DFT results

Q: What does r2SCAN give for Mg on Hf's site next to a vacancy of O in monoclinic HfO2 (P21/c) (remark: the host may rearrange around Mg_Hf–v_O(+2))?
A: The metastable (2+/+) thermodynamic transition level above the valence band edge is 0.20 eV.